{"formula": "Mg₃Te₂S", "sg": "#9", "case": "(001) plane strained biaxially by +0.75%", "xc": "M05-2X", "theoretical E_g [eV]": 5.11}
{"formula": "ordered HgS₀.₂₅Te₀.₇₅", "sg": "#160", "xc": "BLYP", "theoretical E_g [eV]": 0.00}
{"formula": "InBr₃ (indium(III) bromide)", "case": "nanosheet", "xc": "GLLB-SC", "theoretical E_g [eV]": 5.20}
{"formula": "MgBe₂Se₂S", "sg": "#9", "xc": "DFT-HSE06", "theoretical E_g [eV]": 3.76}
{"formula": "hashemite (barium chromate)", "xc": "optB86b-vdW", "theoretical E_g [eV]": 2.85, "measured": "band gap = 2.6 eV"}
{"formula": "Tl₃BiF₆", "sg": "#12", "xc": "DFT-HSE06", "theoretical E_g [eV]": 3.83}
{"formula": "Sr₂Cu₂Ga", "sg": "#71", "xc": "BEEF-vdW", "theoretical E_g [eV]": 0.00}
{"formula": "Rb₂PbP₂O₇", "sg": "#15", "xc": "DFT-HSE06", "theoretical E_g [eV]": 5.77}
{"formula": "Mg₃HfTi₂N₆", "sg": "#12", "xc": "DFT-HSE06", "theoretical E_g [eV]": 1.52}
{"formula": "BiCd₂Cl₇", "sg": "#4", "xc": "rev-vdW-DF2", "theoretical E_g [eV]": 3.21}
{"formula": "BaSnS₃", "sg": "#62", "xc": "HSE06+D3", "theoretical E_g [eV]": 1.73}
{"formula": "Ca2AuP", "sg": "R3m", "xc": "r2SCAN+rVV10", "theoretical E_g [eV]": 0.45}